DFT results

[r2SCAN] AgAu6Al2 (C2/m): absorption of a small sphere in water (400 to 700 nm) = 18 μm²/μm³, absorption of a small sphere in water (700 to 1350 nm) = 2.3 μm²/μm³
[r2SCAN] Mg2Zn2In (Cmmm): absorption of a small sphere in water (400 to 700 nm) = 7.2 μm²/μm³, absorption of a small sphere in water (700 to 1350 nm) = 2.1 μm²/μm³